| compound | space group | theory | remark | result |
|---|---|---|---|---|
| GdPdCd | P-62m | r²SCAN | - | magnetic moment 7.54 μB/formula unit |
| Cu2Be2O5 | P1 | r²SCAN | - | magnetic moment 0.00 μB/formula unit |
| KPtTeO6 | P312 | r²SCAN | - | total spin moment 1.00 μB per formula unit |
| O6V2W | P-31m | r2SCAN+U | the magnetic order is undecided | magnetic moment 0.00 μB/formula unit |
| In2MgSe4 | Cmcm | r2SCAN+rVV10 | - | magnetic moment per formula unit 0.00 μB |
| I3KrMo | P-6m2 | r2SCAN+rVV10 | - | net moment per formula unit 0.00 μB |
| CuMgZr | P-62m | r²SCAN | - | net magnetic moment 0.55 μB per formula unit |
| Fe3Ni2Pt | Cmmm | AM05 | another spin order may be lower | magnetic moment per formula unit 9.65 μB |
| CuHf3InPt2Sn2 | P3m1 | r²SCAN | - | net moment 0.00 μB/formula unit |
| Cr2NiO6Sn | R3 | GGA-PBEsol | another spin order may be lower | net moment 4.0 μB per formula unit |
| BrC3Cl3S2 | P21/m | r2SCAN+D4 | - | total spin moment 0.00 μB per formula unit |
| Au4Sn5 | R3m | r2SCAN+rVV10 | - | total magnetic moment 0.00 μB per formula unit |
| CuNiPt2 | Pmmm | HSE | another spin order may be lower | net magnetic moment 1.61 μB per formula unit |
| SSe3TaV | P3m1 | r2SCAN+rVV10 | another spin order may be lower | net moment per formula unit 1.17 μB |
| Sc3PbN | Pm-3m | r²SCAN | - | magnetic moment 0.00 μB per formula unit |
| IrO(OH) | R3m | r²SCAN | - | magnetic moment per formula unit 0.00 μB |